Experimental results

| compound | unit-cell volume, measured |
|---|---|
| Cu3Pd (α', ordered Cu3Au type, Pm-3m, 4 atoms per cell) | 49.11 Å³, or 12.28 Å³ per atom |
| BaS (NaCl type, Fm-3m, 8 atoms per cell) | 260.3 Å³, or 32.54 Å³ per atom |